{"formula": "Sr2AlBiO6", "sg": "P21/c", "case": "Vac_Bi^0, 40-site supercell", "xc": "GW (G0W0 from r²SCAN)", "computed gap between filled and empty levels [eV]": 0.832}